Computed values

With HSE06 + spin-orbit coupling, we obtain for monoclinic Ba₂AlTe₄ [No. 11] a S (undoped, third-best conducting axis, 300 K) of 37 μV/K, a S (undoped, third-best conducting axis, 600 K) of 35 μV/K and a S (undoped, third-best conducting axis, 900 K) of 123 μV/K.
Calculations on Tl2Te3 [C2/c] with r2SCAN + spin-orbit coupling (remark: The undoped crystal's own electrons and holes change the coefficient by 10 μV/K or more up to 10¹⁸ per cm³ at 600 K and up to 10¹⁹ at 900 K, and the second set's often at heavier doping and lower temperature too. Those values, of which some even have their sign reversed, hang on the gap, and on giving electrons and holes the same relaxation time. r2SCAN usually makes a gap too narrow. HSE06 gives these bands a gap of 0.68 eV) yield a S (undoped, highest-σ direction, 300 K) of -684 μV/K, a S (undoped, highest-σ direction, 600 K) of -393 μV/K, a S (undoped, highest-σ direction, 900 K) of -300 μV/K, an undoped Seebeck coefficient along the second-best conducting direction at 300 K of -451 μV/K, an undoped Seebeck coefficient along the second-best conducting direction at 600 K of -272 μV/K and an undoped Seebeck coefficient along the second-best conducting direction at 900 K of -40 μV/K.
With HSE06 + spin-orbit coupling, we obtain for monoclinic HfTi₂Ni₃PdAs₄ [No. 6] a S (undoped, highest-σ direction, 300 K) of -10 μV/K, a S (undoped, highest-σ direction, 600 K) of 3 μV/K, a S (undoped, highest-σ direction, 900 K) of 23 μV/K, an undoped Seebeck coefficient along the second-best conducting direction at 300 K of -26 μV/K, an undoped Seebeck coefficient along the second-best conducting direction at 600 K of -49 μV/K and an undoped Seebeck coefficient along the second-best conducting direction at 900 K of -59 μV/K.
Calculations on CaHfS3 [Pnma] with r2SCAN + spin-orbit coupling yield a thermopower S (undoped, T = 900 K) of -216 μV/K.
With HSE06 + spin-orbit coupling, we obtain for monoclinic Y₄C₇ [No. 14] a S (undoped, third-best conducting axis, 300 K) of -86 μV/K, a S (undoped, third-best conducting axis, 600 K) of -26 μV/K and a S (undoped, third-best conducting axis, 900 K) of 24 μV/K.
Calculations on MgHg2Te3 [Cc] with r2SCAN + spin-orbit coupling (remark: The undoped crystal's own electrons and holes change the coefficient by 10 μV/K or more up to 10¹⁸ per cm³ at 600 K and up to 10¹⁹ at 900 K, and the second set's often at heavier doping and lower temperature too. Those values, of which some even have their sign reversed, hang on the gap, and on giving electrons and holes the same relaxation time. r2SCAN usually makes a gap too narrow. HSE06 gives these bands a gap of 0.77 eV) yield a S (undoped, highest-σ direction, 300 K) of -584 μV/K, a S (undoped, highest-σ direction, 600 K) of -285 μV/K, a S (undoped, highest-σ direction, 900 K) of -189 μV/K, an undoped Seebeck coefficient along the second-best conducting direction at 300 K of -596 μV/K, an undoped Seebeck coefficient along the second-best conducting direction at 600 K of -285 μV/K and an undoped Seebeck coefficient along the second-best conducting direction at 900 K of -184 μV/K.
Calculations on PrCuSn [P63/mmc] with hybrid DFT (HSE06) yield a thermopower S (undoped, T = 300 K) of -7 μV/K, a thermopower S (undoped, T = 600 K) of -15 μV/K and a thermopower S (undoped, T = 900 K) of -21 μV/K.
Calculations on rhombohedral Ag₃Bi₃TiS₈ [No. 166] with r2SCAN + spin-orbit coupling (remark: The undoped crystal's own electrons and holes change the coefficient by 10 μV/K or more up to 10¹⁸ per cm³ at 600 K and up to 10¹⁹ at 900 K, and the second set's often at heavier doping and lower temperature too. Those values hang on the gap, and on giving electrons and holes the same relaxation time. r2SCAN usually makes a gap too narrow. HSE06 gives these bands a gap of 0.89 eV) yield an undoped a-axis Seebeck coefficient at 300 K of 724 μV/K, an undoped a-axis Seebeck coefficient at 600 K of 378 μV/K, an undoped a-axis Seebeck coefficient at 900 K of 268 μV/K, a Seebeck coefficient Sc of the undoped material at 300 K of 630 μV/K, a Seebeck coefficient Sc of the undoped material at 600 K of 377 μV/K and a Seebeck coefficient Sc of the undoped material at 900 K of 283 μV/K.
Calculations on Ca5As3F [I4/mcm] with r2SCAN + spin-orbit coupling yield an undoped a-axis Seebeck coefficient at 600 K of 237 μV/K, an undoped a-axis Seebeck coefficient at 900 K of 162 μV/K, a Seebeck coefficient Sc of the undoped material at 600 K of -634 μV/K and a Seebeck coefficient Sc of the undoped material at 900 K of -508 μV/K.
With r2SCAN + spin-orbit coupling, we obtain for monoclinic ordered SnSe₀.₅S₁.₅ [No. 6] (remark: The undoped crystal's own electrons and holes change the coefficient by 10 μV/K or more up to 10¹⁸ per cm³ at 900 K, and the second set's often at heavier doping and lower temperature too. Those values hang on the gap, and on giving electrons and holes the same relaxation time. r2SCAN usually makes a gap too narrow. HSE06 gives these bands a gap of 1.75 eV) a S (undoped, highest-σ direction, 900 K) of -257 μV/K, an undoped Seebeck coefficient along the second-best conducting direction at 900 K of -797 μV/K and a S (undoped, third-best conducting axis, 900 K) of -167 μV/K.
With HSE06 + spin-orbit coupling, we obtain for tetragonal ordered Cd₀.₅Zn₀.₅Te [No. 122] a thermopower S (undoped, T = 900 K) of -558 μV/K.
Calculations on RhSi [P21/c] with HSE06 + spin-orbit coupling yield a thermopower S (undoped, T = 300 K) of -4 μV/K, a thermopower S (undoped, T = 600 K) of -6 μV/K and a thermopower S (undoped, T = 900 K) of -11 μV/K.
Calculations on I-Cu₂WS₄ [No. 121] with r2SCAN + spin-orbit coupling yield an undoped a-axis Seebeck coefficient at 900 K of 425 μV/K and a Seebeck coefficient Sc of the undoped material at 900 K of 318 μV/K.
Calculations on HoH3 [P-3c1] with r2SCAN + spin-orbit coupling (remark: The undoped crystal's own electrons and holes change the coefficient by 10 μV/K or more up to 10¹⁹ per cm³ at 300 K, up to 10¹⁹ at 600 K and up to 10²⁰ at 900 K, and the second set's often at heavier doping and lower temperature too. Those values hang on the gap, and on giving electrons and holes the same relaxation time. r2SCAN usually makes a gap too narrow. In the DFT code and without spin-orbit coupling, HSE06 gives these bands a gap of 0.18 eV) yield a thermopower S (undoped, T = 300 K) of 10 μV/K, a thermopower S (undoped, T = 600 K) of 12 μV/K and a thermopower S (undoped, T = 900 K) of 12 μV/K.
Calculations on SrIrIn4 [Pmma] with r2SCAN + spin-orbit coupling (remark: The undoped crystal's own electrons and holes change the coefficient by 10 μV/K or more up to 10²¹ per cm³ at 300 K, up to 10²¹ at 600 K and up to 10²¹ at 900 K, and the second set's often at heavier doping and lower temperature too. Those values hang on the overlap, and on giving electrons and holes the same relaxation time. HSE06 gives these bands no gap) yield a thermopower S (undoped, T = 300 K) of 1 μV/K, a thermopower S (undoped, T = 600 K) of 3 μV/K and a thermopower S (undoped, T = 900 K) of 6 μV/K.
With HSE06 + spin-orbit coupling, we obtain for monoclinic BiTeSe [No. 12] a thermopower S (undoped, T = 300 K) of 173 μV/K, a thermopower S (undoped, T = 600 K) of 119 μV/K and a thermopower S (undoped, T = 900 K) of 73 μV/K.
Calculations on monoclinic Ti₃SnO₇ [No. 11] with r2SCAN + spin-orbit coupling yield a thermopower S (undoped, T = 900 K) of 86 μV/K.
Calculations on half-Heusler LiInSn [No. 216] with HSE06 + spin-orbit coupling yield a thermopower S (undoped, T = 300 K) of -39 μV/K, a thermopower S (undoped, T = 600 K) of -48 μV/K and a thermopower S (undoped, T = 900 K) of -48 μV/K.
With r2SCAN + spin-orbit coupling, we obtain for MgIn2Se4 [R-3m] (remark: The undoped crystal's own electrons and holes change the coefficient by 10 μV/K or more up to 10¹⁹ per cm³ at 900 K, and the second set's often at heavier doping and lower temperature too. Those values, of which some even have their sign reversed, hang on the gap, and on giving electrons and holes the same relaxation time. r2SCAN usually makes a gap too narrow. HSE06 gives these bands a gap of 1.17 eV) a thermopower S (undoped, T = 600 K) of -567 μV/K and a thermopower S (undoped, T = 900 K) of -380 μV/K.
Calculations on trigonal Ca₃Te₂S [No. 164] with r2SCAN + spin-orbit coupling yield an undoped a-axis Seebeck coefficient at 900 K of -112 μV/K and a Seebeck coefficient Sc of the undoped material at 900 K of -730 μV/K.
With r2SCAN + spin-orbit coupling, we obtain for BiAsSe3 [P21/m] (remark: The undoped crystal's own electrons and holes change the coefficient by 10 μV/K or more up to 10¹⁹ per cm³ at 600 K and up to 10²⁰ at 900 K, and the second set's often at heavier doping and lower temperature too. Those values hang on the gap, and on giving electrons and holes the same relaxation time. r2SCAN usually makes a gap too narrow. HSE06 gives these bands a gap of 0.67 eV) a S (undoped, highest-σ direction, 300 K) of -362 μV/K, a S (undoped, highest-σ direction, 600 K) of -96 μV/K, an undoped Seebeck coefficient along the second-best conducting direction at 300 K of 123 μV/K, an undoped Seebeck coefficient along the second-best conducting direction at 600 K of 80 μV/K and an undoped Seebeck coefficient along the second-best conducting direction at 900 K of 28 μV/K.
Calculations on cubic BAs [F-43m] with r2SCAN + spin-orbit coupling yield a thermopower S (undoped, T = 900 K) of -56 μV/K.
Calculations on monoclinic Bi₃InSn₂Se₈ [No. 12] with HSE06 + spin-orbit coupling yield a thermopower S (undoped, T = 300 K) of -129 μV/K, a thermopower S (undoped, T = 600 K) of -100 μV/K and a thermopower S (undoped, T = 900 K) of -83 μV/K.
Calculations on monoclinic AuSbO₃ [No. 12] with HSE06 + spin-orbit coupling yield a thermopower S (undoped, T = 300 K) of -294 μV/K, a thermopower S (undoped, T = 600 K) of -164 μV/K and a thermopower S (undoped, T = 900 K) of -124 μV/K.